First-principles data

formula & symmetry & case & method & remark & result \\
\hline
Hf₅Si₃N & #193 & - & r²SCAN & metallic, and in good metals electrons carry most of the heat & Pugh's ratio B/G 1.43; longitudinal sound velocity v_L 5.44 km s⁻¹; v_t 3.28 km s⁻¹; Debye velocity 3.62 km s⁻¹; Θ_D 426 K; κ_min 1.0 W/m-K \\
C8H9BrN2O4 & P-1 & - & r2SCAN+rVV10 & - & electron mass 10° off the [110] direction 8.9 m₀; electron mass 13° off the [11̄0] direction 22 m₀ \\
Co₆NiPt & #225 & - & r²SCAN & - & B_0 207 GPa \\
CaSc2O4 & Fd-3m & holes & HSE06 + spin-orbit coupling & - & thermoelectric power (TEP) at 600 K with doping of 1e+18 per cubic centimetre 823 μV K⁻¹; thermoelectric power (TEP) at 600 K with doping of 1e+19 per cubic centimetre 625 μV K⁻¹; thermoelectric power (TEP) at 600 K with doping of 1e+20 per cubic centimetre 427 μV K⁻¹; thermoelectric power (TEP) at 600 K with doping of 1e+21 per cubic centimetre 230 μV K⁻¹ \\
C₁₄H₁₉ClO & #11 & - & HSE & - & calculated electronic band gap 4.15 eV \\
Y₅BSe₄ & #87 & - & r²SCAN & - & ρλ along the worst axis 24.7 ×10⁻¹⁶ Ω m² \\
Zn₁₆Ge₁₅SiAs₈P₂₄ & #1 & - & r2SCANh & - & net magnetization 0.00 μB per atom \\
Ba₂ZnScSe₅ & #36 & - & r2SCAN+rVV10 & - & modulus of elasticity in shear 16.9 GPa; Young's modulus 44.6 GPa; transverse contraction ratio 0.32; ρ 5.23 g/cm³; bulk modulus of elasticity 40.4 GPa; elastic anisotropy index Aᵁ 1.1 \\